formula & symmetry & case & theory & remark & result & measured \\
\hline
disodium pentasulfide & Pba2 & - & r²SCAN & - & E$_{hull}$ 0.0 meV per atom; cohesive energy per atom 3.03 eV per atom; density 2.14 g/cm^3 & Na2S5 (Pnma): density 2.08 g/cm³ \\
LiRh$_6$In$_5$ & C2/m & - & GGA-PBEsol & - & magnetization M 0.00 μB per atom & - \\
LaVB$_4$ & P6/mmm & - & r²SCAN & - & La-5d N(E$_F$) per eV per La atom 0.26; La-4f N(E$_F$) per eV per La atom 0.10; V-3d N(E$_F$) per eV per V atom 0.56; B-2p N(E$_F$) per eV per B atom 0.063 & - \\
CdBiSb & P1 & - & r²SCAN+rVV10 & - & elastic constant C$_{45}$ 3.4 GPa; elastic constant C$_{46}$ 3.3 GPa; elastic constant C$_{56}$ 9.1 GPa & - \\
SrPd4O8 & R-3m & - & r²SCAN & - & shear modulus of elasticity 38.3 GPa; E 99.8 GPa; Poisson ratio 0.30; density 5.37 g/cm^3; bulk modulus B 77.2 GPa; A^U 1.9 & - \\
Ba$_2$YTaS$_6$ & Fm-3m & - & r²SCAN+rVV10 & - & Pugh's ratio B/G 2.06; longitudinal wave velocity 5.07 km/s; transverse speed of sound 2.75 km/s; Debye velocity 3.07 km/s; characteristic Debye temperature Θ 311 K; lower limit of lattice thermal conductivity 0.68 W/(m·K) & - \\
Ba$_3$SmIr$_2$O$_9$ & P6$_3$/mmc & - & r²SCAN & - & average partial charge on barium by Bader partitioning 1.61 e; average partial charge on samarium by Bader partitioning 2.13 e; average partial charge on iridium by Bader partitioning 1.82 e; average partial charge on oxygen by Bader partitioning -1.18 e & - \\
Cs$_2$AgGaCl$_6$ & Fm-3m & (1 1 0) surface plane, 7.2 Å thin film & PET-MAD-S 1.6 (machine-learned potential) & - & surface energy per unit area 0.21 J/m^2 & - \\
glassy W$_3$Zr$_2$ & - & - & r²SCAN & a learned potential made the glass; this method failed its lab check & thermal conductivity at 300 K 5.39 W/(m·K); κ$_{el}$(300 K) 4.87 W/(m·K); phonon thermal conductivity at 300 K 0.52 W/(m·K) & - \\
ZnNbF$_6$ & P-1 & - & r²SCAN shifted to the HSE06 gap & - & n (λ = 589 nm, E at 36° to b) 1.57; 589 nm refractive index for polarization 25° off the c-axis 1.59; RI at 589 nm (vibration direction 21° from a) 1.61 & - \\
YPt2Pd & P4/mmm & - & HSE & - & minimum optical phonon frequency ω$_{min}$ at the Γ point (imaginary modes negative) 113.5 1/cm & - \\
CuAsO3 & Pmma & - & r²SCAN+rVV10 & - & As–O nearest-neighbor distance 1.68 angstrom; Cu–O nearest-neighbor distance 2.00 angstrom & - \\
I-aurous bromide & I4$_1$/amd & - & r²SCAN+rVV10 & has imaginary modes; without LO-TO splitting & maximum zone-center phonon frequency (no LO-TO splitting) 241 1/cm & - \\
Cs2ZnCl2Br2 & I4/mmm & - & HSE & - & calculated VBM–CBM gap 4.20 eV & - \\
RbAuSeTe$_2$ & C2/c & - & MACE-MPA-0 (machine-learned potential) & without LO-TO splitting & maximum zone-center phonon frequency (no LO-TO splitting) 188 1/cm & - \\
V$_4$Mo$_3$ & R-3m & - & GGA-PBEsol & - & minimum optical phonon frequency ω$_{min}$ at the Γ point (imaginary modes negative) 171.4 1/cm; ab-plane electron-phonon resistivity at 300 K 10.88 μΩ cm; phonon-limited resistivity along the c axis at 300 K 10.62 μΩ cm; EPC constant λ 0.394; electronic mean free path at T = 300 K 7.311 nm & - \\
samarium monobismuthide & Fm-3m & holes & r²SCAN + spin-orbit coupling & The undoped crystal's own electrons and holes change the coefficient by 10 μV/K or more up to 10²¹ per cm³ at 300 K, up to 10²¹ at 600 K and up to 10²¹ at 900 K, and the second set's often at heavier doping and lower temperature too. Those values, of which some even have their sign reversed, hang on the overlap, and on giving electrons and holes the same relaxation time. r2SCAN can close a real gap. In the DFT code and without spin-orbit coupling, HSE06 gives these bands no gap & thermoelectric power (TEP) at 900 K with doping of 1e+18 per cubic centimetre -22 μV/K; thermoelectric power (TEP) at 900 K with doping of 1e+19 per cubic centimetre -22 μV/K; thermoelectric power (TEP) at 900 K with doping of 1e+20 per cubic centimetre -20 μV/K; thermoelectric power (TEP) at 900 K with doping of 1e+21 per cubic centimetre 11 μV/K & - \\
Mo2Co3Ag & P-6m2 & - & GGA-PBEsol & - & minimum optical phonon frequency ω$_{min}$ at the Γ point (imaginary modes negative) 59.18 1/cm & - \\
B$_4$P$_2$NSb & P-4m2 & - & PET-OMat-S (machine-learned potential) & - & minimum optical phonon frequency ω$_{min}$ at the Γ point (imaginary modes negative) -237.2 1/cm & - \\
indium monophosphide & P4$_2$/mnm & - & r²SCAN + spin-orbit coupling & - & r²SCAN bandgap including SOC 1.20 eV & InP (cubic (-43m), F-43m): band gap 1.35 eV \\
C$_4$H$_6$O$_2$ & Fdd2 & at p = 8 GPa & HSE06+D3 & - & mean atomic volume 7.0 A^3/atom & - \\
HfCuZn6 & P4/mmm & - & r²SCAN & - & minimum optical phonon frequency ω$_{min}$ at the Γ point (imaginary modes negative) 50.46 1/cm & - \\
monoclinic yttrium tantalate (001)/rhombohedral bismuth telluride (0001) interface & - & - & r²SCAN+rVV10 & - & work of separation 0.32 J/m^2; closest atomic contact across the interface 3.16 angstrom; interfacial dipole 0.30 eV & - \\
fcc Ir & Fm-3m & (311) surface, 13.9 Å film & v2-sregTM & - & work function φ 5.30 eV & Ir (Fm-3m): work function 5.67 eV (one particular crystal face) \\